First-principles data

crystal, symmetry, case, theory, remark, surface energy [J/m²]
HoOs2, "P6_3/mmc, No. 194", (20-23) facet, r2SCAN meta-GGA, -, 2.4
δ′-dititanium nitride, "I4_1/amd, No. 141", "(101) facet, d_slab = 3.7 Å", DFT-LDA, doubtful: it includes the strain energy of another functional's geometry, 2.8
RuSi2, Cmce, (211) surface, r2SCAN meta-GGA, -, 1.9
Al2W3N6, P63/mcm, (0001) surface, r2SCAN meta-GGA, may be polar, 3.6
OsSi15C16, "Cm, No. 8", (001) facet, r2SCAN meta-GGA, may be polar, 2.5
MgAlCrS4, "Imma, No. 74", (103) facet, r2SCAN meta-GGA, may be polar, 0.8
ordered Ge0.5Si0.5, "Pnma, No. 62", (012) facet, r²SCAN+rVV10, -, 1.4
Hg2SbAs2P, "P2_1, No. 4", (101) facet, r2SCAN meta-GGA, -, 0.2
Sr2RuH6, "Fm-3m, No. 225", "(111) facet, d_slab = 13.0 Å", DFT-LDA, -, 0.6
MnPd, P21/c, (12-1) surface, r2SCAN meta-GGA, -, 1.5
CeCu4Al, Cmmm, (001) surface, r2SCAN meta-GGA, -, 1.5
SrLa2Se4, "I-42d, No. 122", "(100) facet, another termination", r²SCAN+rVV10, -, 0.8